PBEsol run on zinc-blende MgSe in No. 216 finished: theoretical VBM–CBM gap = 2.52 eV [observed: band gap 4.05 eV (zinc blende, 300 K)]
HSE06 run on Fr₂YInCl₆ in No. 225 finished: theoretical VBM–CBM gap = 4.00 eV
r²SCAN+U run on LiNi₃O₄ in No. 221 finished: theoretical VBM–CBM gap = 0.00 eV
HSE06 run on MnIn₂Se₂S₂ in No. 160 finished: theoretical VBM–CBM gap = 0.52 eV
r²SCAN run on Ta2Cr4Si5 in Ibam finished: theoretical VBM–CBM gap = 0.00 eV
HSE06 run on Ca2CrSbO6 in C2/m, spins 120° spiral finished: theoretical VBM–CBM gap = 3.69 eV
r²SCAN run on MgPd₅Al₆ in No. 65 finished: theoretical VBM–CBM gap = 0.00 eV
r²SCAN+D3(BJ) run on C₅H₅ClIN in No. 11, uniaxial strain ε = -2.25% along [001] finished: theoretical VBM–CBM gap = 2.35 eV